{"compound": "Rb2NbCl6", "space_group": "Fm-3m, No. 225", "method": "BEEF-vdW", "density of states within about 0.2 eV of the Fermi level [states/eV per atom]": 1.377}
{"compound": "LiCuPu2O8", "space_group": "Cmmm, No. 65", "method": "r2SCAN+U", "electrons per atom (filled shells, O 2p)": 4.5, "band centre from the Fermi level (filled shells, O 2p) [eV]": -3.10}
{"compound": "Sr2HfPt4Ga3", "space_group": "P-4m2", "method": "DFT (PBEsol)", "volume [Å³ per atom]": 19.8}
{"compound": "Ca2Pt3AgSi4", "space_group": "P-4m2, No. 115", "method": "DFT (r2SCAN)", "energy of formation [eV per atom]": -0.83}
{"compound": "Mg2CdSeS2", "space_group": "Cmc21", "method": "r2SCAN+rVV10", "field gradient Vzz (Se) [×10²¹ V/m²]": -7.50, "field gradient's asymmetry (Se)": 0.76, "field gradient Vzz (S) [×10²¹ V/m²]": 3.53, "field gradient's asymmetry (S)": 0.07, "quadrupole coupling size (S) [MHz]": 5.93, "highest NQR line (S) [MHz]": 2.97}
{"compound": "elpasolite cesium sodium lanthanum chloride", "space_group": "Fm-3m, No. 225", "method": "hybrid DFT (HSE06)", "electronic permittivity": 2.61, "refractive index": 1.62, "birefringence": 0.000, "reflectance below the gap": 0.055, "electronic polarisability [Å³ per formula unit]": 27.0}
{"compound": "Ba2SrAs4", "space_group": "Fdd2, No. 43", "system": "point defect N_As, 16b site (0.09, 0.33, 1.0)", "method": "r2SCAN+rVV10 with HSE06 band edges", "unpaired electrons (charge +1)": 1, "unpaired electrons (charge 0)": 0.00}
{"compound": "Na2MgGeS4", "space_group": "I-4, No. 82", "method": "hybrid DFT (HSE06)", "theoretical band gap [eV]": 3.99}
{"compound": "ScMgCuAu", "space_group": "F-43m, No. 216", "method": "DFT (r2SCAN)", "interband ε2 (0.5 eV)": 100, "interband ε2 (0.75 eV)": 53, "interband ε2 (1 eV)": 23, "interband ε2 (1.25 eV)": 11, "interband ε2 (1.5 eV)": 7.9, "interband ε2 (2 eV)": 5.4}
{"compound": "TiNbInC", "space_group": "P-6m2, No. 187", "method": "DFT (r2SCAN)", "wavelength (dip in reflectance) [nm]": 620, "reflectance (dip in reflectance) [%]": 46}
{"compound": "ordered Ta0.25Nb0.75Au2", "space_group": "Immm, No. 71", "method": "hybrid DFT (HSE06)", "density of states within about 0.4 eV of the Fermi level [states/eV per atom]": 0.240}
{"compound": "Ga4Al10O17", "space_group": "R-3m, No. 166", "method": "DFT (r2SCAN)", "energy of formation [eV per atom]": -2.74}
{"compound": "P4/mmm FePt(001) on Fm-3m TiC(100)", "method": "r2SCAN+rVV10", "work of separation [J/m²]": 3.52, "shortest distance across [Å]": 2.00, "contact potential [eV]": -0.0860}
{"compound": "Ag2HgGeS2Se2", "space_group": "Fmm2, No. 42", "method": "mBJ", "mean electron mass [electron masses]": 0.15}
{"compound": "alpha-Zr2N2S", "method": "DFT (r2SCAN)", "elastic constant (C11) [GPa]": 288, "elastic constant (C12) [GPa]": 139, "elastic constant (C13) [GPa]": 101, "elastic constant (C33) [GPa]": 266, "elastic constant (C44) [GPa]": 99.1, "elastic constant (C14) [GPa]": 20.8}
{"compound": "Na4OI2", "space_group": "I4/mmm, No. 139", "system": "(100) slab, film 11.6 angstroms in thickness", "method": "hybrid DFT (HSE06)", "surface energy [J/m²]": 0.26}
{"compound": "MnGeO", "space_group": "Imm2, No. 44", "method": "DFT (r2SCAN)", "elastic constant (C11) [GPa]": 111, "elastic constant (C12) [GPa]": 90.4, "elastic constant (C13) [GPa]": 37.8, "elastic constant (C22) [GPa]": 193, "elastic constant (C23) [GPa]": 55.2, "elastic constant (C33) [GPa]": 87.3}
{"compound": "NbVMo", "space_group": "P3m1, No. 156", "method": "MS-PBEl", "volume [Å³ per atom]": 15.6}
{"compound": "LaInS2", "space_group": "R3m", "method": "r2SCAN+rVV10", "energy above hull [meV/atom]": 167, "cohesive energy [eV/atom]": 4.85, "density [g/cm³]": 4.60}
{"compound": "MgAgZn2", "space_group": "Pmmn", "method": "DFT (r2SCAN)", "permittivity at 633 nm (ε1)": -12, "permittivity at 633 nm (ε2)": 34}
{"compound": "Ti2GeO6", "space_group": "P4_2/mnm, No. 136", "system": "electrons", "method": "HSE06 + spin-orbit coupling", "Seebeck coefficient at 300 K (doping 1e+18 per cm³) [μV/K]": -558, "Seebeck coefficient at 300 K (doping 1e+19 per cm³) [μV/K]": -361, "Seebeck coefficient at 300 K (doping 1e+20 per cm³) [μV/K]": -176, "Seebeck coefficient at 300 K (doping 1e+21 per cm³) [μV/K]": -53}
{"compound": "Lu2UO6", "space_group": "P2/c, No. 13", "method": "an optimally tuned hybrid (PBE-based)", "tuned share of exact exchange at short range [%]": 22.4, "spread of the Wannier function that it's tuned on [Å²]": 1.19}
{"compound": "Cu2NiAsO6", "space_group": "C2/c", "method": "r2SCAN+U", "energy of formation [eV per atom]": -1.02}
{"compound": "SiP2Se6", "space_group": "R3, No. 146", "system": "holes", "method": "r2SCAN + spin-orbit coupling", "remark": "The undoped crystal's own electrons and holes change the coefficient by 10 μV/K or more up to 10¹⁸ per cm³ at 900 K, and the second set's often at heavier doping and lower temperature too. Those values hang on the gap, and on giving electrons and holes the same relaxation time. r2SCAN usually makes a gap too narrow. HSE06 gives these bands a gap of 1.72 eV", "Seebeck coefficient at 300 K (doping 1e+18 per cm³) [μV/K]": 714, "Seebeck coefficient at 300 K (doping 1e+19 per cm³) [μV/K]": 516, "Seebeck coefficient at 300 K (doping 1e+20 per cm³) [μV/K]": 321, "Seebeck coefficient at 300 K (doping 1e+21 per cm³) [μV/K]": 138}
{"compound": "Ni5SiB", "space_group": "P4/mmm, No. 123", "method": "DFT (r2SCAN)", "volume [Å³ per atom]": 9.9}
{"compound": "AgAlSi2As4", "space_group": "I-4", "method": "DFT (r2SCAN)", "density [g/cm³]": 4.58, "energy above competing phases [meV/atom]": 52, "cohesive energy [eV/atom]": 3.58}
{"compound": "SrYIn4O8", "space_group": "R3m, No. 160", "method": "DFT (r2SCAN)", "reflectance (450 nm) [%]": 8, "reflectance (550 nm) [%]": 4, "reflectance (633 nm) [%]": 9, "reflectance (650 nm) [%]": 12}
{"compound": "MgSO4 (magnesium sulfate)", "space_group": "Pnma, No. 62", "method": "DFT (r2SCAN)", "electron density of states mass [m_e]": 0.51, "effective density of conduction states at 300 K [per cm³]": 9.2e+18, "distance to the next conduction band [eV]": 1.71, "hole mass [m_e]": 2.7, "hole density of states mass [m_e]": 5.0, "effective density of valence states at 300 K [per cm³]": 2.8e+20}
{"compound": "CaLaPd4Al2", "space_group": "P-6m2, No. 187", "method": "DFT (r2SCAN)", "states at the Fermi level per eV per atom of its element (Ca 3d)": 0.29, "states at the Fermi level per eV per atom of its element (La 5d)": 0.84, "states at the Fermi level per eV per atom of its element (La 4f)": 0.079, "states at the Fermi level per eV per atom of its element (Pd 4d)": 0.16, "states at the Fermi level per eV per atom of its element (Al 3p)": 0.63}
{"compound": "BeZnGe2N4", "space_group": "I-42m, No. 121", "method": "hybrid DFT (HSE06)", "theoretical band gap [eV]": 3.71}
{"compound": "Ti5Ga", "space_group": "Cmmm, No. 65", "method": "DFT (PBEsol)", "lowest optical phonon at the zone centre (negative if imaginary) [cm⁻¹]": 153.2}
{"compound": "CaVSi2O7", "space_group": "C2, No. 5", "method": "r2SCAN+U and HSE06", "elastic constant (C11) [GPa]": 318, "elastic constant (C12) [GPa]": 104, "elastic constant (C13) [GPa]": 120, "elastic constant (C22) [GPa]": 207, "elastic constant (C23) [GPa]": 124, "elastic constant (C33) [GPa]": 251}